First-principles data

Cu3V2O9(O2) (C2/m) by r²SCAN => hole effective mass along [010] 2.1 mₑ, mh* (∥ a) 7.6 mₑ
ScB2/4H-SiC(000-1) contact by r²SCAN => interfacial energy σ 0.77 J m-2